DFT results

We ran r2SCAN on ScZrRh6 (P63/mmc) and found that its unit cell volume (Z = 2) is 240.6 Å³. We ran LDA on ZnAl (R-3m) and found that its cell volume V (hexagonal axes, Z = 3) is 88.44 Å³. We ran r2SCAN+rVV10 on monoclinic Ca2Mg2P3 (C2/m, No. 12) and found that its unit cell volume (Z = 4) is 604.5 Å³. We ran HSE06 on cubic calcium antimonide (Ia-3, No. 206) and found that its unit cell volume is 3153 Å³, its number of atoms in the cell is 80 and its volume per atom is 39.41 Å³.